DFT results

According to optB88-vdW, monoclinic calcium magnesium sulfide CaMg2S3 [C2/m] (remark: doubtful: it includes the strain energy of another functional's geometry) has a ΔE vs. Immm order of -8.359 meV/atom.